Calculated properties

At the r2SCAN level, rhombohedral AgScSe2O8 in No. 148 shows a volume of the conventional unit cell (hexagonal axes) of 478.8 Å³, a number of atoms in the cell of 36 and a volume per atom of 13.30 Å³.
According to PBE+D3(BJ), rhombohedral In2SeS in No. 160 has a volume of the conventional unit cell (hexagonal axes, 12 atoms) of 330.0 Å³ and a volume per atom of 27.50 Å³.